## C5H8N4O4 in Cc, at 2 GPa
HSE06+D3(BJ) results
average electron effective mass: 3.60 m0

## Pr5Ru2O12 in C2/m
r²SCAN+rVV10 results
remark: 4f moments left out
largest local moment: 1.34 Bohr magnetons
magnetization: 0.00 T
ferromagnetic stabilization energy relative to the lowest competing magnetic order: -23 meV per magnetic atom

## intermetallic La2Rh5Zn12 in R-3m
r²SCAN results
worst-axis resistivity scaling figure of merit ρ_0 × λ: 24.2 ×10⁻¹⁶ Ω m²

## LiKSi2O5 in P21
HSE results
calculated E_g^dir: 6.71 eV
calculated band gap including spin-orbit coupling: 6.64 eV

## PuWO6 in R-3
r²SCAN shifted to the HSE06 gap results
calculated absorption threshold measured from the band-gap energy: 0.19 eV
energy at which direct absorption first reaches 10 per micrometre: 2.78 eV
optical absorption coefficient for vertical transitions at a wavelength of 589 nm: 0.00 per μm
ideal solar cell efficiency for a 0.5 μm thick absorber with direct absorption only: 15.8 %

## Ga4PAs2Sb in I-42m
r²SCAN results
wavenumber of the lowest-lying optical phonon at the Brillouin zone centre (negative if imaginary): 77.87 cm^-1
average lattice thermal conductivity at room temperature: 25.75 W/mK
κ_ph(300 K) perpendicular to the c axis: 26.10 W/mK
lattice thermal conductivity parallel to c (300 K): 25.05 W/mK
average κ_L at room temperature (isotopically pure): 26.36 W/mK

## sodium lead iodide (Na2PbI4) in Cmmm, Te incorporated on the I sublattice (TeI), 4g site at (0.24, 0, 0)
r²SCAN+rVV10 with HSE06 band edges results
full width at half maximum of the emission band at room temperature for electron capture at charge 0: 0.36 eV

## titanium manganese aluminum carbide (Ti2Mn4Al3C3) in C2/c
r²SCAN results
elastic modulus c44: 112 GPa
elastic modulus c55: 114 GPa
elastic modulus c66: 116 GPa
elastic modulus c15: 0.0 GPa
elastic modulus c25: -1.4 GPa
elastic modulus c35: 1.5 GPa